[r²SCAN] Mg2PtSi (P63/mmc), (10-10) surface, ending in 2 Si over Mg2Pt: WF = 3.99 eV
[r²SCAN+rVV10+SOC] VW2 (I4/mmm), (001) surface, 13.9 Å film: WF = 4.34 eV
[r²SCAN] (105)-oriented tetragonal RhMn2 surface (No. 139): WF = 3.97 eV
[r²SCAN] (010)-oriented orthorhombic PdYGe surface (No. 44), 2 Y termination above PdGe: WF = 3.20 eV
[HSE] (0001)-oriented hexagonal Cu3YMg3 surface (No. 176), 10.9 Å thick: WF = 3.69 eV
[r²SCAN] (001)-oriented orthorhombic Rh5Eu2B4 surface (No. 69), 2 B termination above Eu: WF = 2.39 eV
[r²SCAN] (012)-oriented orthorhombic Zn11Hf3 surface (No. 71): WF = 4.22 eV
[r²SCAN] skutterudite IrP3 (Im-3), (310) surface, ending in half a plane of Ir over P: WF = 4.66 eV
[r²SCAN] (10-10)-oriented trigonal CoMn surface (No. 164), 4.2 Å thick (remark: doubtful): WF = 4.40 eV
[r²SCAN] CaV4O10 (Aem2), (102) surface, ending in half a plane of O over VO and O: WF = 6.36 eV
[r²SCAN] (130)-oriented orthorhombic CuNdCsTe3 surface (No. 63): WF = 4.70 eV
[r²SCAN] (201)-oriented orthorhombic Ir2TbP surface (No. 62): WF = 3.90 eV
[r²SCAN] (0001)-oriented rhombohedral Ta3Mg5N8 surface (No. 166), half a plane of Mg termination above 4 N: WF = 3.60 eV
[r²SCAN] (121)-oriented orthorhombic Cu4Zr3Si4 surface (No. 71), Cu termination above Si: WF = 4.30 eV
[GGA-PBEsol] Pt5Cu7 (C2/m), (010) surface, 12.1 Å film: WF = 4.89 eV
[HSE] (110)-oriented tetragonal MoW5 surface (No. 123), 4.5 Å thick: WF = 4.65 eV
[GGA-PBEsol] Ta2WB2 (P4/mbm), (100) surface, 12.1 Å film: WF = 4.36 eV
[r²SCAN] (110)-oriented pyrochlore Ir2Y2O7 surface, half a plane of O termination above YIrO3: WF = 5.52 eV
[r²SCAN] (110)-oriented tetragonal Rh5Hf4Sc surface (No. 123), 6.9 Å thick: WF = 4.10 eV
[r²SCAN] (001)-oriented orthorhombic In4PdCe surface (No. 63), half a plane of CePdIn termination above In: WF = 3.58 eV
[GGA-PBEsol] (20-21)-oriented Ni3Sn-type InTi3 surface: WF = 4.20 eV
[r²SCAN] TiNiIrPt (Pmmm), (010) surface, ending in TiPt over NiIr: WF = 4.89 eV
[r²SCAN+rVV10] WTe (P63/m), (21-30) surface: WF = 5.02 eV
[r²SCAN] (10-10)-oriented trigonal Zr2N surface (No. 164), 8.5 Å thick: WF = 3.24 eV
[r²SCAN] Al2GaTi3, (100) film, approximately 8 Å in thickness, {112}-oriented in the parent tetragonal frame, tin in place of the outermost aluminum: WF = 4.15 eV
[HSE] W2C, (11-20) film, about 10 Å thick, with Mo for the outermost W: WF = 3.42 eV
[r²SCAN] (11-20)-oriented rhombohedral Ga3Co4Mg surface (No. 166), 10.1 Å thick: WF = 4.62 eV
[r²SCAN] (111)-oriented Heusler InCu2Sm surface, Cu termination above In: WF = 4.05 eV
[r²SCAN] (130)-oriented orthorhombic Ti4GeN2 surface (No. 63): WF = 3.79 eV
[r²SCAN] (103)-oriented tetragonal RuMg2Er2 surface (No. 139), Mg termination above Er: WF = 3.40 eV
[r²SCAN] Ta5GaSn2 (I4/mcm), (001) surface: WF = 3.94 eV
[r²SCAN+rVV10] Y2SiSe (I41/amd), (001) surface: WF = 3.88 eV